Formula; Symmetry; Case; Theory; Remark; Result
W3MoTe6Se2; P-6m2; at 600 K; r²SCAN+rVV10; -; "median mean free path of heat carriers 60 nm; median group speed of heat-conducting phonon modes 2.2 km s⁻¹; median phonon lifetime (heat-carrying modes) 24 ps"
Fe3TiHfSb2; #1; -; MACE-MPA-0 (machine-learned potential); -; ΔEf -0.3 eV per atom
PtLa6Se3S2; #12; -; r²SCAN+rVV10; metallic, and in good metals electrons carry most of the heat; "B/G ratio 2.15; longitudinal sound velocity 4.27 km s⁻¹; transverse acoustic velocity 2.29 km s⁻¹; average sound velocity 2.55 km s⁻¹; ΘD 253 K; minimum lattice thermal conductivity κ_min 0.54 W/(m·K)"
LiCo2O4; P2/m; -; HSE06; -; computed minimum direct band gap 2.47 eV